DFT results

| compound | space group | functional | density [g/cm^3] | energy above the lowest-energy combination of other phases [meV per atom] |
|---|---|---|---|---|
| CrSbO4 | P-421m | r2SCAN+U | 6.07 | -117 |